DFT results

* CdIn2SnAs4 (space group I-42m, no. 121): r²SCAN+rVV10 bulk modulus K 59 GPa
* Ba2Zr6BBr17 (space group I4/m, no. 87): r²SCAN+rVV10 shifted to the HSE06 gap ordinary index no at 589 nm (E ⊥ c) 2.57, real part of the refractive index for E ∥ c at 589 nm 2.66
* Ti8C4Bi (space group C2/m, no. 12): r²SCAN unscreened plasma frequency 2.57 eV, RMS Fermi velocity 2.67 ×10⁵ m/s, product of electrical resistivity ρ and carrier mean free path λ 21.7 ×10⁻¹⁶ Ω m², minimum plasma frequency 1.78 eV, maximum plasma energy ħω_p 3.48 eV, ρ × λ (best axis) 13.2 ×10⁻¹⁶ Ω m²
* Y6ZnSe2S3 (space group C2/m, no. 12): r²SCAN ε1 at 633 nm -1.9, imaginary part of the dielectric function at 633 nm 9.5
* ZnGeAs2(101) (I-42d) on top of SrBi2Ta2O9(110) (Cmc21), coincidence cell 3: r²SCAN+rVV10 work of separation per unit area 1.03 J m-2, shortest distance across the interface 1.87 angstrom, potential step due to the interface dipole 1.10 eV
* La2Y2Ag (space group I4/mmm): r²SCAN 5d-projected local density of states at the Fermi level per eV per lanthanum atom 0.84, 4f-projected local density of states at the Fermi level per eV per lanthanum atom 0.10, 4d-projected local density of states at the Fermi level per eV per yttrium atom 0.94, 4d-projected local density of states at the Fermi level per eV per silver atom 0.073
* NbMo6 (space group R-3m, no. 166): r²SCAN crystal density 9.96 g cm⁻³, decomposition energy (negative if stable) 1 meV/atom, E_coh 5.80 eV atom⁻¹, density of states at the Fermi energy 0.51 per eV per atom
* Fr2RbCoF6 (space group Immm, no. 71): r²SCAN+U energy above the convex hull 0.0 meV/atom, crystal density 5.88 g cm⁻³, energy of formation including the spin-orbit interaction -2.725 eV atom⁻¹
* Sc3Zr3In (space group P63/m, no. 176): r²SCAN magnitude of the Zr quadrupole coupling constant 14.5 MHz, highest ν_NQR(Zr) 4.34 MHz, indium electric field gradient (Vzz) 1.88 ×10²¹ V/m², indium electric field gradient (EFG) asymmetry parameter 0.07, magnitude of the In quadrupole coupling constant 35.1 MHz, highest ν_NQR(In) 5.85 MHz
* Rh2Co3Ni (space group C2/m, no. 12), +2% uniaxial strain along [001], other dimensions held: SevenNet-l3i5 (machine-learned potential) wavenumber of the lowest-lying optical phonon at the Brillouin zone centre (negative if imaginary) 85.33 cm-1
* KCd2P3O10 (space group P21/m, no. 11): r²SCAN effective mass of holes in the b direction 4.8 m₀, mh* (7° from c*) 8.7 m₀
* Y3Cu4P4O2 (space group I4/mmm, no. 139): r²SCAN (remark: metallic, and in good metals electrons carry most of the heat) K/μ 2.15, speed of longitudinal sound waves 5.50 km s⁻¹, vt 2.95 km s⁻¹, average sound velocity 3.29 km s⁻¹, Debye characteristic temperature 395 K, lower limit of lattice thermal conductivity 1.0 W/m·K
* Zr2TiGe2 (space group P4/mbm, no. 127), neutral missing zirconium atom, 30-atom cell: mBEEF electronic density of states near the Fermi level (within about 0.4 eV) 0.819 states/eV per atom
* VTeSe (space group P-1, no. 2): r²SCAN+rVV10 3d-projected local density of states at the Fermi level per eV per vanadium atom 0.65, 5s-projected local density of states at the Fermi level per eV per tellurium atom 0.004, 5p-projected local density of states at the Fermi level per eV per tellurium atom 0.13, 4p-projected local density of states at the Fermi level per eV per selenium atom 0.15
* ordered HgAs1.5P0.5 (space group Pc, no. 7): HSE mean atomic volume 26.4 Å³/atom
* SrAl2As2O7 (space group R32, no. 155): r²SCAN with spin–orbit coupling SOC-induced valence-band spin splitting 0.00 meV, conduction-band spin splitting 6 meV
* Zr5HgIn4 (space group P4/mmm, no. 123): r²SCAN unscreened plasma frequency 4.39 eV, RMS Fermi velocity 5.16 ×10⁵ m/s, product of electrical resistivity ρ and carrier mean free path λ 13.8 ×10⁻¹⁶ Ω m², minimum plasma frequency 2.83 eV, maximum plasma energy ħω_p 4.99 eV, ρ × λ (best axis) 10.8 ×10⁻¹⁶ Ω m²
* CaCrGe3 (space group P63/mmc, no. 194): r²SCAN mean atomic volume 18.8 Å³/atom
* Cr4Mn5Al (space group P4/mmm, no. 123): r²SCAN saturation magnetization 0.54 T, spin polarization P at the Fermi energy -13 %
* Zn3GaAlSe6 (space group R3, no. 146), missing aluminum atom, in the growth that favours it most: r²SCAN with HSE06 band edges E_form at the VBM (q = +1) 1.78 eV, E_form at the VBM (q = -2) 4.14 eV, E_form at the VBM (q = -3) 5.87 eV
* Mg4Rh3Ag (space group I4/mmm): r²SCAN imaginary part of the interband dielectric function at 0.5 eV 37, imaginary part of the interband dielectric function at 0.75 eV 32, imaginary part of the interband dielectric function at 1 eV 31, imaginary part of the interband dielectric function at 1.25 eV 28, imaginary part of the interband dielectric function at 1.5 eV 23, imaginary part of the interband dielectric function at 2 eV 15
* C2H5Cd2N5O8S2 (space group P-1, no. 2): r²SCAN+rVV10 splitting of the top two valence bands 0.22 eV
* SrRhSi (space group P4/nmm, no. 129): r²SCAN+rVV10 modulus of rigidity 33.3 GPa, modulus of elasticity 79.2 GPa, ν 0.19, crystal density 4.98 g cm⁻³, B 29.6 GPa, universal anisotropic index 3.1
* Ta5Nb4Pt (space group P4/mmm, no. 123): r²SCAN mean atomic volume 17.7 Å³/atom